Calculated properties

[r2SCAN meta-GGA] Ti3TaGa2N2 [P3m1, No. 156]: critical shear strain γ_c at peak stress = 11 %, ideal shear strength on the (001) plane along the a axis = 11.86 GPa